Computed values

At the GGA-PBE level, GaAl2Sb2As in I-4m2, no. 119 shows a formation energy per atom of -0.25 eV per atom.

According to r²SCAN+rVV10, a (0001)-oriented RePd surface in P-6m2, no. 187 has a γ_surf of 2.62 J m-2.

According to r²SCAN+rVV10, Cu2MoI2Cl3 in Amm2, no. 38 has a density of 4.70 g/cm^3, an E_hull (compound itself excluded from the hull) of 33 meV per atom and an E_coh per atom of 3.33 eV per atom.

According to HSE06, Li3TeF in Pm-3m, no. 221 has a computed energy band gap of 3.58 eV.

According to r²SCAN, TiVC2 in P4/mmm, no. 123 has a lowest optical-branch frequency at the BZ center (negative for an imaginary mode) of 281.4 cm⁻¹.

According to PET-OMat-S (machine-learned potential), ScP in Fm-3m, no. 225 (in the unit cell of ScAs) has a longitudinal wave speed c_L in a polycrystal of 6.542 km s⁻¹, a transverse acoustic velocity v_T in polycrystalline form of 4.034 km s⁻¹ and a Debye temperature (elastic) of 482.6 K.

At the r²SCAN level, Na4SnO3 in Cc, no. 9 shows a total (electronic + ionic) dielectric constant of 7.8.

According to r²SCAN+rVV10, Ca2GeS4 in Pnma, no. 62 has a density of 2.66 g/cm^3, an E_hull (compound itself excluded from the hull) of -21 meV per atom and an E_coh per atom of 4.58 eV per atom. In the lab, it shows a density of 2.58 g/cm³ (orthorhombic).

At the HSE06 level, Na2AgInF6 in R3 shows a formation energy per atom of -2.45 eV per atom.

According to PBE0@PBE, GaAl3N2As2 in P-4m2 has a computed energy band gap of 2.00 eV.

At the WC level, LaPt2B2C in I4/mmm, no. 139 shows a computed energy band gap of 0.00 eV. Experiment gives it a band gap of 0 eV (LuNi2B2C type, a metal, no gap).

At the EAM (force field) level, Au7Ag in Pmmm, no. 47 (+1.5% uniaxial deformation along [001]) shows a ΔE vs. the undeformed cell of 0.534 meV per atom and a uniaxial tensile stress (negative in compression) of 0.688 GPa.